First-principles data

1. Ba2GaTaO6 (Fm-3m): r²SCAN unit cell volume 524.0 Å³, number of formula units Z 4
2. MgTaPt6 (Cmmm): GGA-PBEsol unit cell volume 244.4 Å³, number of formula units Z 2